DFT results

Q: What does PBEsol give for MoIr2Co [Ama2]?
A: The magnetic moment is 0.00 μB/formula unit.

Q: What does PBEsol give for SrAu5Al2As [R3m]?
A: The magnetic moment is 0.00 μB/formula unit.

Task: estimate the PBEsol result for Co2B [I4/mcm].
Answer: magnetic moment 1.82 μB/formula unit

Q: What does r²SCAN give for HfMo2O8 [P63/m]?
A: The magnetic moment is 0.00 μB/formula unit.

Q: What does r2SCAN+rVV10 give for Tl3BiAu2Te4 [C2/m]?
A: The magnetic moment is 0.00 μB/formula unit.

Task: estimate the PBEsol result for MnAu2Ag6 [P-1] (remark: another spin order may be lower).
Answer: magnetic moment 4.22 μB/formula unit

Task: estimate the r2SCAN+rVV10 result for Na2SrTh2N4 [R-3m].
Answer: magnetic moment 0.00 μB/formula unit

Q: What does r²SCAN give for TiV7 [Im-3m]?
A: The magnetic moment is 0.00 μB/formula unit.

Q: What does PBEsol give for Li6SnGe [P4/mmm]?
A: The magnetic moment is 0.00 μB/formula unit.

Task: estimate the r²SCAN result for AgTi4(PO4)6 [P-1].
Answer: magnetic moment 1.00 μB/formula unit

Task: estimate the LDA result for Li3Os3PdO8 [R-3m] (remark: another spin order may be lower).
Answer: magnetic moment 3.16 μB/formula unit

Task: estimate the r²SCAN result for Ni3Si [Pm-3m].
Answer: magnetic moment 0.00 μB/formula unit

Q: What does LDA give for FeAl [Cmcm] (remark: another spin order may be lower)?
A: The magnetic moment is 1.27 μB/formula unit.

Q: What does r2SCAN+rVV10 give for CsCl-type CaTl [Pm-3m]?
A: The magnetic moment is 0.00 μB/formula unit.

Task: estimate the r2SCAN+rVV10 result for Tl2Zn3Te4 [Ibam].
Answer: magnetic moment 0.00 μB/formula unit

Q: What does r²SCAN give for FeCo2Pd2Pt [Amm2]?
A: The magnetic moment is 8.41 μB/formula unit.

Q: What does r2SCANh give for BiMnS3 [C2/m]?
A: The magnetic moment is 0.00 μB/formula unit.

Q: What does r2SCAN+rVV10 give for BiCu(CO3)2 [Pna2_1]?
A: The magnetic moment is 0.00 μB/formula unit.

Task: estimate the r²SCAN result for MgB2S4 [I-4].
Answer: magnetic moment 0.00 μB/formula unit

Task: estimate the r²SCAN result for tetragonal KBiTi2O6 [P4mm].
Answer: magnetic moment 0.00 μB/formula unit

Q: What does r2SCAN+rVV10 give for MgBeGe2As4 [I-4]?
A: The magnetic moment is 0.00 μB/formula unit.

Task: estimate the r²SCAN result for Th2Mo2C3 [C2/m].
Answer: magnetic moment 0.00 μB/formula unit

Task: estimate the PBE result for Y2CoO4 [I4/mmm] (remark: another spin order may be lower).
Answer: magnetic moment 1.50 μB/formula unit

Task: estimate the HSE06 result for Co3CuIn2 [P3m1] (remark: another spin order may be lower).
Answer: magnetic moment 5.90 μB/formula unit

Q: What does r²SCAN give for Mn4N3 [R-3m]?
A: The magnetic moment is 0.00 μB/formula unit.

Task: estimate the HSE06+D3 result for KAgCO3 [P-6].
Answer: magnetic moment 0.00 μB/formula unit

Q: What does LDA give for Yb2CdS4 [Fd-3m]?
A: The magnetic moment is 0.85 μB/formula unit.

Q: What does r2SCAN+rVV10 give for NiRuTe4 [P2_1/c]?
A: The magnetic moment is 0.00 μB/formula unit.

Q: What does r²SCAN give for orthorhombic SrCuO2?
A: The magnetic moment is 0.00 μB/formula unit.

Q: What does r2SCAN+U give for Sr2CoMnO5 [Ima2]?
A: The magnetic moment is 0.00 μB/formula unit.

Q: What does r2SCAN+rVV10 give for WIn16Ga15Sb32 [I-4m2] (remark: the magnetic order is undecided)?
A: The magnetic moment is 0.00 μB/formula unit.

Task: estimate the PBE result for YBe2F7 [Imma].
Answer: magnetic moment 0.00 μB/formula unit